Calculated properties

| compound | space group | method | result |
|---|---|---|---|
| ZrTa2Mo6 | P-31m | HSE12s+SOC | unit cell volume (9 atoms) 148.2 Å³ |
| ZrTeSeS | P21/m | r²SCAN+rVV10 | unit cell volume (Z = 2) 196.3 Å³ |
| NaCl-type strontium monoselenide | - | HSE06+D3 | unit cell volume (Z = 4) 233.8 Å³ |
| Cs3Li2MgPSeS | P21/m | rev-vdW-DF2 | unit cell volume (Z = 2) 496.4 Å³; volume per atom 27.58 Å³ |
| ordered MoSi0.5Ge0.5 | Amm2 | PET-OMAD-S (machine-learned potential) | unit cell volume (8 atoms) 116.0 Å³ |
| Na3VH6 | R-3 | PET-OMat-S (machine-learned potential) | unit cell volume (hexagonal axes, 30 atoms) 359.9 Å³ |
| CaBeC | P21/c | r²SCAN+rVV10 | unit cell volume 152.4 Å³; number of atoms in the cell 12 |
| Y4InN5 | R-3m | r2SCAN | unit cell volume (hexagonal axes) 426.9 Å³; number of atoms in the cell 30 |
| Hf2Au3Ga3 | Amm2 | PBEsol | unit cell volume (Z = 2) 277.6 Å³ |
| Sn2SiS4 | Cm | HSE06 | unit cell volume 431.7 Å³; number of atoms in the cell 14 |
| eta-AuSn4 | Ccce | r2SCAN | unit cell volume 509.1 Å³; number of formula units Z 4 |
| BaSrHfS4 | I4mm | HSE06 | unit cell volume 371.0 Å³; number of atoms in the cell 14; volume per atom 26.50 Å³ |
| TiNi2Al5 | I4/mmm | r2SCAN | unit cell volume 218.3 Å³; number of formula units Z 2 |
| CoPt3Cu4 | P-1 | r²SCAN+rVV10 | unit cell volume (8 atoms) 104.3 Å³; volume per atom 13.03 Å³ |
| Al | Cmcm | PET-OMAD-S (machine-learned potential) | unit cell volume (4 atoms) 69.18 Å³; volume per atom 17.30 Å³ |
| CsTe | Pbam | r2SCAN | unit cell volume (8 atoms) 368.4 Å³; volume per atom 46.05 Å³ |
| Cs2Li2ZrTe4 | C2/m | r2SCAN | unit cell volume 610.7 Å³; number of formula units Z 2 |
| K3Cr2P3S12 | P21/c | r²SCAN+D4 | unit cell volume 2078 Å³; number of formula units Z 4 |
| Rb2Ba6Sb5HO | I4/mcm | r²SCAN+rVV10 | unit cell volume 2185 Å³; number of atoms in the cell 60; volume per atom 36.41 Å³ |
| tetragonal caesium perrhenate | I41/amd | r2SCAN | unit cell volume (24 atoms) 515.3 Å³ |
| LaMgO(BO3) | Pnma | HSE06 | unit cell volume (28 atoms) 325.6 Å³ |
| CsSnBi | P63mc | PBEsol | unit cell volume (6 atoms) 253.4 Å³ |
| TaRh2Al3 | P4mm | r2SCAN | unit cell volume 86.95 Å³; number of atoms in the cell 6 |
| GdSi (gadolinium monosilicide) | Pnma | HSE06+D3 | unit cell volume (Z = 4) 169.0 Å³ |